{"formula": "cubic tin dioxide", "sg": "Pa3̄", "case": "+0.75% [110]/[001] shear strain", "xc": "HISS", "lowest optical-branch frequency at the BZ center (negative for an imaginary mode) [cm^-1]": 125.6}
{"formula": "La₂SnSe", "sg": "P4/mmm", "xc": "HSE06 hybrid DFT", "lowest optical-branch frequency at the BZ center (negative for an imaginary mode) [cm^-1]": 64.55}
{"formula": "Li₂BaGeSe₂S₂", "sg": "Fmm2", "case": "lattice parameters set to Li₂PbGeSe₂S₂ values", "xc": "r2SCAN meta-GGA", "lowest optical-branch frequency at the BZ center (negative for an imaginary mode) [cm^-1]": 71.22}
{"formula": "Be₃ZnS₂Se₂", "sg": "R3m", "case": "-3% isotropic strain within the (0001) plane", "xc": "r2SCAN meta-GGA", "lowest optical-branch frequency at the BZ center (negative for an imaginary mode) [cm^-1]": 60.83, "mean high-frequency relative permittivity": 5.546, "zero-frequency electronic refractive index (directional average)": 2.355, "birefringence (n_e − n_o)": 0.052}
{"formula": "Sc₂Sn", "sg": "I4/mmm", "xc": "PET-OMat-S (machine-learned potential)", "remark": "doubtful: it relaxed to a cell whose proportions differ from the given one's by over 8%", "lowest optical-branch frequency at the BZ center (negative for an imaginary mode) [cm^-1]": 140.7}
{"formula": "MgAl₂HfO₆", "sg": "R3", "xc": "HSE06 hybrid DFT", "lowest optical-branch frequency at the BZ center (negative for an imaginary mode) [cm^-1]": 202.2}
{"formula": "tungsten dioxide", "sg": "Fm3̄m", "case": "+0.5% isotropic strain within the (001) plane", "xc": "PET-MAD-S 1.6 (machine-learned potential)", "lowest optical-branch frequency at the BZ center (negative for an imaginary mode) [cm^-1]": 399.8}
{"formula": "Sr₂TeBr₂", "sg": "R3̄m", "case": "ε = +2.25% along [0001], all other strain components zero", "xc": "DFT-LDA", "lowest optical-branch frequency at the BZ center (negative for an imaginary mode) [cm^-1]": 54.57}
{"formula": "Gd₃YO", "sg": "Pm3̄m", "case": "external pressure of 0.5 GPa", "xc": "r2SCAN meta-GGA", "lowest optical-branch frequency at the BZ center (negative for an imaginary mode) [cm^-1]": 90.39}
{"formula": "GeSSe", "sg": "I2₁2₁2₁", "xc": "r2SCAN meta-GGA", "lowest optical-branch frequency at the BZ center (negative for an imaginary mode) [cm^-1]": 58.04, "mean κ_lat (T = 300 K) [W/m·K]": 4.497, "Tr(κ_L)/3 at 300 K with zero isotopic mass variance [W/m·K]": 4.647}
{"formula": "GaPSSe₃", "sg": "P1", "case": "+0.5% isotropic strain within the (001) plane", "xc": "r2SCAN meta-GGA", "lowest optical-branch frequency at the BZ center (negative for an imaginary mode) [cm^-1]": 60.07, "mean high-frequency relative permittivity": 6.028, "zero-frequency electronic refractive index (directional average)": 2.455}
{"formula": "TiWIrCu", "sg": "Pm", "xc": "SevenNet-0 (machine-learned potential)", "remark": "doubtful: it relaxed to a cell whose proportions differ from the given one's by over 8%", "lowest optical-branch frequency at the BZ center (negative for an imaginary mode) [cm^-1]": 63.23}